DFT results

Cu6InO8 in Fm-3m by r2SCAN => elastic shear modulus 42 GPa, elastic modulus 115 GPa
ZnRhRuTa in No. 216 by r2SCAN => Ta 5d PDOS per atom integrated over occupied states 3.8, occupied Ta 5d band center relative to the Fermi level -3.61 eV, Ru 4d PDOS per atom integrated over occupied states 7.6, occupied Ru 4d band center relative to the Fermi level -2.86 eV, Rh 4d PDOS per atom integrated over occupied states 8.3, occupied Rh 4d band center relative to the Fermi level -3.58 eV
RhCu2Zn4 in Cmmm by r2SCAN => principal component of the electric field gradient at the rhodium site -5.31 ×10²¹ V/m², ηQ(Rh) 0.32, principal component of the electric field gradient at the copper site 3.13 ×10²¹ V/m², ηQ(Cu) 0.25, Cu quadrupolar coupling constant CQ (absolute value) 16.7 MHz, highest-frequency Cu NQR line 8.42 MHz
wurtzite ZnTe in P63mc, O on Te's site, in the growth that favours it most by r2SCAN+rVV10 with HSE06 band edges => energy of formation for net charge 0 with the electron chemical potential at the VBM 1.75 eV, energy of formation for net charge -1 with the electron chemical potential at the VBM 3.50 eV, energy of formation for net charge -2 with the electron chemical potential at the VBM 5.50 eV
Fe5Al6 in Immm, +1% biaxial strain in the (010) plane by r2SCAN => electronic density of states near the Fermi level (within about 0.4 eV) 0.681 states/eV per atom, electron spin polarization in an energy window around EF -40.08 %, maximum local spin moment 2.180 Bohr magnetons
K4HgBi2 in R-3m by r2SCAN shifted to the HSE06 gap + spin-orbit coupling => long-wavelength limit of the optical refractive index n∞ 2.64, electronic dielectric constant 6.97, RI at 589 nm 3.13, Δn(λ → ∞) 0.913, double refraction for 589 nm light 1.718, direct optical absorption onset E_onset at 1 μm⁻¹ 1.11 eV
Fe₂Ba₃O₈ in No. 12 by r2SCAN+U => elastic stiffness C11 110 GPa, elastic stiffness C12 50.8 GPa, elastic stiffness C13 62.3 GPa, elastic stiffness C22 100 GPa, elastic stiffness C23 58.8 GPa, elastic stiffness C33 136 GPa
magnesium bismuthate in No. 136 by r2SCAN => E_f -1.39 eV atom⁻¹